Simulation summary

| crystal | symmetry | system | theory | remark | result |
|---|---|---|---|---|---|
| InGaN2 | P3m1 | at 4 GPa | GFN1-xTB (tight binding) | without LO-TO splitting | highest Γ-point phonon frequency 496 1/cm |
| CoNiAl2 | P4/mmm | (110) surface, 8.2 Å film | PBEsol | - | total magnetic moment per atom 0.05 μ_B/atom |